DFT results

[r²SCAN+rVV10] BiMg2VO6 (space group Cmcm): cell volume V (Z = 4) = 523.2 Å³
[r²SCAN] LiCu(CN)2 (space group R-3m): conventional cell volume (hexagonal axes, 18 atoms) = 241.0 Å³, volume per atom = 13.39 Å³